r²SCAN predicts that AlAgSiS4 in I-4 (at 600 K) has a lattice thermal conductivity κL in the a direction of 1.3 W/(m K), a b-direction phonon thermal conductivity kph of 1.3 W/(m K) and a κph ∥ c of 1.3 W/(m K).
r²SCAN predicts that Cd3PrP3 in P63/mmc (at 300 K) has a κL of 2.4 W/(m K), an isotopically pure lattice thermal conductivity of 2.4 W/(m K), a lattice thermal conductivity κL for 100 nm grains of 1.9 W/(m K), a phonon thermal diffusivity Dph of 1.5 mm²/s, a CV/V of 1.61 MJ/(m³ K) and an anharmonic phonon linewidth as a percentage of phonon frequency (weighted by heat capacity) of 3.9.
r2SCAN+rVV10 gives TlSbP2S6 in P21 (at 300 K) a lattice thermal conductivity κL in the a direction of 0.58 W/(m K), a b-direction phonon thermal conductivity kph of 0.52 W/(m K) and a κph ∥ c of 0.58 W/(m K).
r2SCAN+U predicts that MnP2O7 in P21 (at 600 K) has a κL of 2.6 W/(m K), an isotopically pure lattice thermal conductivity of 2.6 W/(m K), a lattice thermal conductivity κL for 100 nm grains of 2.3 W/(m K), a phonon thermal diffusivity Dph of 0.88 mm²/s, a CV/V of 2.95 MJ/(m³ K) and an anharmonic phonon linewidth as a percentage of phonon frequency (weighted by heat capacity) of 3.0.
r²SCAN gives BiGdO4 in C2/c (at 600 K) a lattice thermal conductivity κL in the a direction of 2.9 W/(m K), a b-direction phonon thermal conductivity kph of 2.0 W/(m K) and a κph ∥ c of 2.6 W/(m K).
r²SCAN gives Ca3AlP3 in Cmce (at 300 K) a κL of 2.9 W/(m K), an isotopically pure lattice thermal conductivity of 2.9 W/(m K), a lattice thermal conductivity κL for 100 nm grains of 2.0 W/(m K), a phonon thermal diffusivity Dph of 1.8 mm²/s, a CV/V of 1.60 MJ/(m³ K) and an anharmonic phonon linewidth as a percentage of phonon frequency (weighted by heat capacity) of 1.9.
r2SCAN+rVV10 gives ordered InAs0.25P0.75 in Amm2 (at 600 K) a κL of 13 W/(m K), an isotopically pure lattice thermal conductivity of 13 W/(m K), a lattice thermal conductivity κL for 100 nm grains of 5.2 W/(m K), a phonon thermal diffusivity Dph of 8.6 mm²/s, a CV/V of 1.55 MJ/(m³ K) and an anharmonic phonon linewidth as a percentage of phonon frequency (weighted by heat capacity) of 1.5.
r²SCAN predicts that Al4SiO8 in C2/m (at 300 K) has a lattice thermal conductivity κL in the a direction of 17 W/(m K), a b-direction phonon thermal conductivity kph of 41 W/(m K) and a κph ∥ c of 23 W/(m K).